Computed values

According to r²SCAN, CoRuP2 in P21/m has a calculated band gap Eg of 0.0 eV.
According to PBEsol, Pb3MgS4 in R-3m has a ΔEf of -0.8 eV atom⁻¹.
According to HSE06 with spin–orbit coupling, holes in Cu2ZnGeSe2S2 in Pmn21 has a thermoelectric power at 900 K and a carrier density of 1e+18 cm⁻³ of 650 μV K⁻¹, a thermoelectric power at 900 K and a carrier density of 1e+19 cm⁻³ of 454 μV K⁻¹, a thermoelectric power at 900 K and a carrier density of 1e+20 cm⁻³ of 267 μV K⁻¹ and a thermoelectric power at 900 K and a carrier density of 1e+21 cm⁻³ of 127 μV K⁻¹.
According to r2SCAN+rVV10, Rb2GeOTeSe in C2/m, monoclinic has a ⟨q_Bader⟩(Rb) of 0.81 e, a ⟨q_Bader⟩(Ge) of 1.44 e, a ⟨q_Bader⟩(O) of -1.30 e, a ⟨q_Bader⟩(Te) of -0.77 e and a ⟨q_Bader⟩(Se) of -1.00 e.
At the rVV10 level, P2Se in P21/m, monoclinic shows a lowest Γ-point phonon frequency excluding acoustic modes (imaginary reported as negative) of 60.89 cm⁻¹.
At the r2SCAN+rVV10 with HSE06 band edges level, PbSe(110) on a GdAlO3(001) substrate (remark: 4f levels left out) shows a valence-band edge of PbSe above that of GdAlO3 of 2.89 eV.
According to r²SCAN, TaWGeSi3 in P4mm (-0.8% biaxial strain in the (100) plane) has a lowest Γ-point phonon frequency excluding acoustic modes (imaginary reported as negative) of 140.3 cm⁻¹.
At the MACE-MPA-0 (machine-learned potential) level, MoIr3Mn2 in C2/m, monoclinic (remark: not the ground state) shows a lowest Γ-point phonon frequency excluding acoustic modes (imaginary reported as negative) of 77.98 cm⁻¹.
According to r²SCAN, Li3Zn in I4/mmm, tetragonal (same cell size and shape as Pd3Zn) has an average DOS within approximately ±0.2 eV of the Fermi level of 0.341 states/eV per atom and a ⟨vF⟩ of 9.190 10⁵ m/s.
According to r²SCAN, Ca2AgCuF8 in P-1, triclinic (T = 300 K) has a frequency below which phonons contribute 50% of κL in 100 nm grains of 64 cm⁻¹ and a frequency below which phonons contribute 90% of κL in 100 nm grains of 238 cm⁻¹.
At the HSE06 level, Li2Ca5Si4S8 in P-3m1, trigonal shows a calculated band gap Eg of 1.6 eV.
According to r2SCAN with HSE06 band edges, In_i in orthorhombic InVO4 has a ZPL position for hole capture by a center of charge +2 of 2.47 eV, a relaxation energy E_rel (hole capture, initial charge +2) of 0.95 eV, an average vibrational quantum for hole capture by a center of charge +2 of 69 meV, a Huang–Rhys factor (lower bound) for hole capture in the +2 charge state of 13.8, a classical activation energy for non-radiative capture of a hole by the defect with charge +2 of 0.60 eV and a luminescence band maximum for radiative capture of a hole by the defect with charge +2 of 1.51 eV.
According to r²SCAN, V7Ni in I4/mmm, tetragonal (remark: metallic, and in good metals electrons carry most of the heat) has a B/G of 3.14, a vl of 6.40 km s⁻¹, a shear sound velocity of 3.03 km s⁻¹, a Debye sound velocity vD of 3.41 km s⁻¹, a Debye temperature of 433 K and a minimum lattice thermal conductivity of 1.3 W m⁻¹ K⁻¹.
At the PBEsol+DMFT level, La2Rh4CoAs3 in P-4m2 shows a max. long-lived d moment (PM state) of 1.745 μB and a maximum equal-time d-shell moment of 1.940 μB.
At the r²SCAN level, KCuP3O9 in P1, triclinic shows an electron mass 5° off the [1−10] direction of 6.7 m₀ and an electron mass 5° off the [110] direction of 12 m₀.
At the PET-OMAD-S (machine-learned potential) level, Nb2VRh in P4/mmm, tetragonal (+4.5% biaxial strain parallel to (001)) shows a lowest Γ-point phonon frequency excluding acoustic modes (imaginary reported as negative) of 101.7 cm⁻¹.
At the PET-OMat-S (machine-learned potential) level, YPtAuAg in I-4m2 (+1% uniaxial strain along [001], other dimensions held) shows a lowest Γ-point phonon frequency excluding acoustic modes (imaginary reported as negative) of 85.32 cm⁻¹.
According to r²SCAN, Li2EuGeO2S2 in C2 has a Vzz at the O nucleus of 8.40 ×10²¹ V/m², a quadrupole asymmetry parameter for oxygen of 0.09, a modulus of the oxygen nuclear quadrupole coupling e²Qq/h of 5.20 MHz, an O NQR frequency ν_NQR (highest line) of 1.56 MHz, a Vzz at the S nucleus of 13.1 ×10²¹ V/m² and a quadrupole asymmetry parameter for sulfur of 0.03.
According to r²SCAN, CeCu2NpO2S2 in P4mm, tetragonal has a Js of 0.45 T.
According to r²SCAN, Ir-193 Mossbauer data on Y2Ir3GaSi4 in P-4m2, tetragonal has a ⟨δ⟩ relative to Ir metal of 0.82 mm/s.
According to r²SCAN, Zr5Cu4Zn in P4/mmm, tetragonal has a plasma energy of 3.37 eV, an RMS Fermi velocity of 3.58 ×10⁵ m/s, a product of electrical resistivity ρ and carrier mean free path λ of 16.9 ×10⁻¹⁶ Ω m², an ωp,min of 2.71 eV, a maximum Drude plasma frequency of 3.65 eV and a product of bulk resistivity and mean free path (ρ0λ) along the optimal axis of 14.2 ×10⁻¹⁶ Ω m².
According to r²SCAN, Y2Cu2Bi in P4/mbm, tetragonal has a Fermi-level DOS including spin-orbit effects of 0.43 per eV per atom.
According to LDA, scheelite-type CaSeO4 has a volume per atom of 12 Å3/atom.
At the r²SCAN level, CuAu6Zn5 in Cmmm shows a wavelength at the reflectance minimum of 500 nm and a minimum reflectance of the dip of 57 %.
According to r²SCAN, DyAuAl in Pnma, orthorhombic has an imaginary part of the dielectric constant due to interband transitions at 0.5 eV of 52, an imaginary part of the dielectric constant due to interband transitions at 0.75 eV of 35, an imaginary part of the dielectric constant due to interband transitions at 1 eV of 35, an imaginary part of the dielectric constant due to interband transitions at 1.25 eV of 30, an imaginary part of the dielectric constant due to interband transitions at 1.5 eV of 22 and an imaginary part of the dielectric constant due to interband transitions at 2 eV of 16.
At the r2SCAN+rVV10 with HSE06 band edges level, Bi2Te2Se(0001) on a Hf2N2S(0001) substrate shows a valence-band edge of Bi2Te2Se above that of Hf2N2S of 0.600 eV and a conduction-band edge of Bi2Te2Se above that of Hf2N2S of -0.854 eV.
According to r2SCAN+U, K3Mn2O8 in R-3m, rhombohedral has a calculated density of 2.95 g/cm3, an E_compound − E_competing phases of 43 meV atom⁻¹ and a DOS(EF) of 0.29 per eV per atom.
At the r2SCAN with spin–orbit coupling level, BiCuO3 in P21/c shows a VB spin splitting of 0.00 meV, a valence-band spin-splitting coefficient α of 0.00 eV Å, a conduction-band spin splitting of 0.00 meV and a spin-splitting coefficient αCB of 0.00 eV Å.
According to r²SCAN, Na3In(PO4)2 in C2/m, monoclinic has a (∂Eg/∂T)_V at 300 K of -1.24 meV/K, a zero-point vibrational correction to the bandgap without lattice expansion of -632 meV and a phonon-induced band gap shift at 300 K (fixed lattice, including zero-point motion) of -858 meV.
According to a fit to the RPA's screening (on r2SCAN's bands), Cs28HgZn7P14 in R-3, rhombohedral has a range-separation parameter μ of 1.06 Å⁻¹.
At the r2SCAN+DMFT at 600 K with a fixed double counting, paramagnetic level, Ta5Ga3 in I4/mcm shows a DMFT bandgap Eg in the PM phase of 0.0 eV, a DFT+DMFT mass enhancement factor of 1.06, a DMFT Sommerfeld coefficient per mole of formula units of 11.0 mJ/(mol K²), a highest DMFT-calculated instantaneous local moment along the quantization axis of 1.67 μB and a maximum single-axis long-lived local moment of the paramagnetic phase from DMFT of 0.07 μB.
According to r²SCAN, Rb5Cd2Tl11 in Amm2, orthorhombic has a 11 component of the elastic stiffness tensor in Voigt notation of 34.7 GPa, a 12 component of the elastic stiffness tensor in Voigt notation of 6.2 GPa, a 13 component of the elastic stiffness tensor in Voigt notation of 8.7 GPa, a 22 component of the elastic stiffness tensor in Voigt notation of 26.3 GPa, a 23 component of the elastic stiffness tensor in Voigt notation of 9.0 GPa and a 33 component of the elastic stiffness tensor in Voigt notation of 21.0 GPa.